Simulation summary

* Ge4Se3S [P-1], titanium incorporated on the germanium sublattice (TiGe), Wyckoff position 2i (0.24, 0.62, 0.62): hybrid DFT (HSE06) (remark: further charges may be stable) emission width at 300 K (electron capture at charge +1) 0.25 eV